First-principles data

When GaISe (Pca2_1) is calculated with HSE06, the calculated minimum direct band gap is 2.93 eV, the calculated band gap with SOC is 2.64 eV and the calculated smallest same-k valence-to-conduction gap with SOC is 2.64 eV.
We ran HSE06 with spin–orbit coupling on electrons in Ca4Nb2O9 (P21/c) and found that its maximum power factor divided by relaxation time at 300 K is 10 ×10¹⁰ W/(m K² s), its maximum power factor divided by relaxation time at 600 K is 18 ×10¹⁰ W/(m K² s) and its maximum power factor divided by relaxation time at 900 K is 21 ×10¹⁰ W/(m K² s).
When Ca3Pt4Al4 (I-43m) is calculated with r²SCAN (remark: metallic, and in good metals electrons carry most of the heat), the ratio of bulk to shear moduli (K/G) is 4.34, the P-wave velocity VP is 3.96 km/s, the vt is 1.66 km/s, the Debye sound velocity vD is 1.88 km/s, the Debye temperature is 204 K and the minimum lattice thermal conductivity κ_min is 0.54 W/m-K.
When La2O6TiV (P2_1/c) is calculated with r²SCAN+U, the calculated energy band gap is 1.03 eV.
When LaSn3(100) on top of CdP2(100) is calculated with r²SCAN+rVV10, the minimum interfacial distance is 2.68 angstrom and the interfacial dipole is -0.55 eV.
When CuO6SnTe (C2/c) is calculated with r²SCAN, the energy above the ground-state hull is 82 meV/atom, the cohesive energy is 4.10 eV/atom, the ρ_calc is 6.34 g/cm^3 and the E_form (SOC) is -1.145 eV/atom.
We ran r²SCAN on low-temperature argyrodite ILi6PS5 and found that its C11 is 49.8 GPa, its C12 is 19.9 GPa, its C13 is 19.0 GPa, its C22 is 49.9 GPa, its C23 is 16.8 GPa and its C33 is 48.3 GPa.
We ran r²SCAN with spin–orbit coupling on Sb4Se3 (R-3m) (remark: The undoped crystal's own electrons and holes change the coefficient by 10 μV/K or more up to 10¹⁹ per cm³ at 300 K, up to 10²⁰ at 600 K and up to 10²⁰ at 900 K, and the second set's often at heavier doping and lower temperature too. Those values, of which some even have their sign reversed, hang on the gap, and on giving electrons and holes the same relaxation time. r2SCAN usually makes a gap too narrow. HSE06 gives these bands a gap of 0.04 eV) and found that its ratio of a-axis electrical conductivity to relaxation time at 300 K without doping is 1.9 ×10¹⁸ per Ω m s, its ratio of a-axis electrical conductivity to relaxation time at 600 K without doping is 7.8 ×10¹⁸ per Ω m s, its ratio of a-axis electrical conductivity to relaxation time at 900 K without doping is 16 ×10¹⁸ per Ω m s, its undoped electrical conductivity over relaxation time along the c axis at 300 K is 1.1 ×10¹⁸ per Ω m s, its undoped electrical conductivity over relaxation time along the c axis at 600 K is 4.7 ×10¹⁸ per Ω m s and its undoped electrical conductivity over relaxation time along the c axis at 900 K is 10 ×10¹⁸ per Ω m s.